Simulation summary

r2SCAN meta-GGA predicts that Co23Fe52P25 amorphous alloy (remark: a learned potential made the glass; this method failed its lab check) has a phonon thermal conductivity at 300 K of 0.82 W/(m K).
r2SCAN meta-GGA gives Co74Ga5P21 amorphous alloy (remark: a learned potential made the glass; this method failed its lab check) a phonon thermal conductivity at 300 K of 0.82 W/(m K).
r2SCAN meta-GGA predicts that B26Co45Fe29 amorphous alloy (remark: a learned potential made the glass; this method failed its lab check) has a phonon thermal conductivity at 300 K of 0.91 W/(m K).